Calculated properties

[r²SCAN+U] K2MgPuCl6 (P21/c): unsigned quadrupole coupling constant (QCC) of Mg = 1.10 MHz, highest Mg NQR frequency = 0.331 MHz
[r²SCAN+rVV10 with HSE06 band edges] WMoSe4 (P-6m2), F on Se's site, site 2i at 2/3 1/3 0.37: (1+/0) thermodynamic transition level above the valence band edge = 0.53 eV, (1+/0) thermodynamic transition level below the conduction band edge = 0.89 eV, (0/1−) thermodynamic transition level above the valence band edge = 1.35 eV, (0/1−) thermodynamic transition level below the conduction band edge = 0.07 eV
[r²SCAN, intrinsic part, bands filled at 300 K] intermetallic TiW₃ (#71): σSH (r2SCAN, spin ∥ spin current) = 177 ħ/e S/cm, intrinsic spin Hall conductivity calculated with r²SCAN = -265 ħ/e S/cm
[r²SCAN] IrB2 (C2/m): V/N = 9 Å3/atom
[r²SCAN] intermetallic Hf₂Co₁₇(10-14) surface (#166): surface energy σ = 2.5 J m-2
[r²SCAN+U+rVV10] manganese plutonium iodide MnPuI₆ (#162): electron DOS effective mass = 12 m_0, conduction-band effective DOS at room temperature = 9.8e+20 per cm³, gap to the next-higher conduction band in the same spin channel = 0.13 eV, hole effective mass = 2.5 m_0, density of states effective mass of holes = 3.6 m_0, valence band effective density of states Nv at room temperature = 1.7e+20 per cm³
[r²SCAN] calcium ruthenium germanide Ca₃Ru₂Ge₄ (#12): position of the reflectivity dip = 570 nm, R at the reflectance dip = 42 %
[r²SCAN with HSE06 band edges] GeO₈Ti₃ (#21), substitutional niobium on the titanium site, on the crystallographic 4k site with (x, y, z) = (0.25, 0.25, 0.75) (remark: further charges may be stable): no. of unpaired electrons for defect charge +1 = 0.00, no. of unpaired electrons for defect charge 0 = 1